First-principles data

Task: estimate the HSE06 result for the gadolinium tungsten oxide Gd<sub>6</sub>WO<sub>12</sub> (No. 148).
Answer: calculated band gap E<sub>g</sub> 4.39 eV

Task: estimate the r2SCAN+U+rVV10 result for the strontium chromium chloride Sr<sub>2</sub>CrCl<sub>6</sub> (No. 14).
Answer: calculated band gap E<sub>g</sub> 1.64 eV